Simulation summary

Crystal  Space group  Functional  Bulk modulus [GPa]
LaMgAu2Zn2  P-3m1  r2SCAN meta-GGA  85
ordered BaZnGe0.5Si0.5  P-6m2, no. 187  r2SCAN meta-GGA  47
Ga2Ag2Sr  I4/mmm, no. 139  r2SCAN meta-GGA  62
Pt2ZrSi2  P4/nmm, no. 129  r2SCAN meta-GGA  191
GaCdLiF6  P-31c, no. 163  r2SCAN meta-GGA  80
MgScCu2  P4/mmm  GGA-PBEsol  80
Sn5Ir6B2  P-62m, no. 189  r2SCAN meta-GGA  193
W3MnRh4  Pmm2  r2SCAN meta-GGA  264
CoIrAgCu  Pmm2  SevenNet-0 (machine-learned potential)  160
RhNi2Mn  P4/mmm, no. 123  r2SCAN meta-GGA  175
HfCu4Al8  I4/mmm  r2SCAN meta-GGA  126
SnPtNd  Pnma, no. 62  r2SCAN meta-GGA  109